Simulation summary

We ran CHGNet 0.3.0 (machine-learned potential) on Th2SbN2 (I4/mmm) and found that its cell volume V (10 atoms) is 226.5 Å³.

When Sn5SiGe4 (Cm) is calculated with DFT-r2SCAN, the cell volume V is 568.1 Å³ and the number of formula units Z is 2.

We ran PET-OMAD-S (machine-learned potential) on α-bismuth(III) fluoride and found that its cell volume V (Z = 4) is 184.6 Å³.

We ran DFT-r2SCAN on YHfSn (P4/nmm) and found that its cell volume V is 155.0 Å³ and its number of atoms in the cell is 6.

When PtSiS (R3) is calculated with DFT-r2SCAN, the cell volume V (hexagonal axes) is 587.9 Å³, the number of formula units Z is 12 and the volume per atom is 16.33 Å³.

When MoAl2 (Cmmm) is calculated with DFT-PBE, the cell volume V (Z = 4) is 183.4 Å³ and the volume per atom is 15.29 Å³.

We ran AM05 on Ca2SbBr (P-6m2) and found that its cell volume V (4 atoms) is 149.2 Å³ and its volume per atom is 37.31 Å³.

We ran DFT-PBEsol on SrPd2Si2 (I4/mmm) and found that its cell volume V (10 atoms) is 180.9 Å³.

We ran rev-vdW-DF2 on LiSbO3 (R-3) and found that its cell volume V (hexagonal axes) is 345.3 Å³ and its number of atoms in the cell is 30.

When BaSiO3 (barium metasilicate) (P-1) is calculated with DFT-r2SCAN, the cell volume V is 486.9 Å³ and the number of atoms in the cell is 30.

When SiC3O8 (C2) is calculated with SevenNet-l3i5+D3(BJ) (machine-learned potential), the cell volume V (24 atoms) is 212.5 Å³.

We ran DFT-PBEsol on Na2CaPbCl6 (R3) and found that its cell volume V (hexagonal axes) is 811.4 Å³, its number of atoms in the cell is 30 and its volume per atom is 27.05 Å³.

When ScGeSbTe4 (Cmme) is calculated with DFT-PBE, the cell volume V is 865.7 Å³ and the number of atoms in the cell is 28.

When TiW2Mo4Al (R3m) is calculated with DFT-r2SCAN, the cell volume V (hexagonal axes) is 748.9 Å³ and the number of formula units Z is 6.

We ran DFT-r2SCAN on NiMoN2 (P6_3/mmc) and found that its cell volume V is 87.44 Å³ and its number of formula units Z is 2.

When Bi2VAlO6 (P4/mmm) is calculated with DFT-r2SCAN, the cell volume V (10 atoms) is 112.1 Å³.